Simulation summary

| Crystal | Space group | Theory | Result |
|---|---|---|---|
| YPtSi | Pnma | r²SCAN | volume of the unit cell 223.4 Å³; number of formula units Z 4; volume per atom 18.62 Å³ |
| WMoSe4 | Cmm2 | rev-vdW-DF2 | volume of the unit cell 251.0 Å³; number of formula units Z 2 |